Computed values

With DFT (r2SCAN), we obtain for a substitutional lead impurity at the tin site in pirquitasite (silver zinc tin sulfide) [I-4, No. 82] (1/4 substitution) a lattice parameter a of 5.820 Å, a lattice parameter c of 10.92 Å, a mean dopant-site bond length (CN = 4) of 2.532 Å and a relative variation of the volume per atom of 0.810 %.
Calculations on Pt1 Sc1 Zn3 [P2<sub>1</sub>/m, No. 11] with DFT (r2SCAN) yield a Pt–Zn nearest-neighbor distance of 2.50 Å, a NN Zn–Zn separation of 2.51 Å and a Sc–Pt nearest-neighbor distance of 2.80 Å.
Calculations on the complex formed by a substitutional sodium impurity at the cadmium site and a hydrogen interstitial defect in zinc-blende cadmium telluride with hybrid DFT (HSE06) yield an association energy for Fermi level at the valence band maximum (> 0 is attractive) of 0.59 eV, an association energy for Fermi level in the middle of the gap (> 0 is attractive) of 0.59 eV, an association energy for Fermi level at the conduction band minimum (> 0 is attractive) of 0.25 eV and an association energy for neutral pair from neutral constituents (> 0 is attractive) of 2.10 eV.
Calculations on C<sub>20</sub>H<sub>14</sub>CdN<sub>16</sub>S<sub>2</sub> [P-1, No. 2] with r²SCAN+rVV10 yield a mean atomic volume of 10.7 A^3/atom.
Calculations on C11H10AuCl4N [P-1] with r²SCAN+rVV10 shifted to the HSE06 gap yield a calculated absorption edge offset above E<sub>g</sub> of 0.86 eV, a direct absorption onset at α = 10 μm⁻¹ of 3.29 eV, an absorption coefficient at 589 nm from direct transitions of 0.23 per μm and a limiting efficiency of a 0.5-micrometre-thick solar cell based on the direct absorption spectrum of 11.0 %.
Calculations on stannite Cu2CdSiTe4 [I-42m] (temperature: 600, bands: hse06, doping: 19) with Boltzmann transport with scattering in proportion to the density of states (r²SCAN's bands fitted to HSE06's, with spin-orbit coupling) yield a Seebeck coefficient α at 600 K for 10¹⁹ cm⁻³ electron doping with relaxation time τ ∝ 1/DOS of -225 μV K⁻¹ and a S (p = 10¹⁹ cm⁻³, T = 600 K, 1/τ ∝ DOS) of 280 μV K⁻¹.
With DFT (r2SCAN), we obtain for Ba1 Ga1 O5 Sb1 [C2/c, No. 15] a mean atomic volume of 14.3 A^3/atom.
Calculations on the (122) surface of MgZnSe2 [Pmn21] (ending in MgZnSe2 over MgZnSe2) with r²SCAN+rVV10 yield an average surface formation energy of 0.59 J/m² and an average isotropic surface stress (positive = tensile) of 0.2 N/m.